Simulation summary

At the r²SCAN+rVV10 level, ordered Rb1.5Na0.5I (P-3m1) shows a density of 2.65 g/cm3 and a cohesive energy of 2.16 eV/atom.

According to HSE06, the strontium vanadium oxide Sr19V12O49 (P3) has a calculated band-gap energy of 3.25 eV.